Simulation summary

Formula & Space group & Theory & Formation energy [eV per atom] \\
\hline
YCuNiS4 & P2_1/m & r2SCAN+rVV10 & -1.07 \\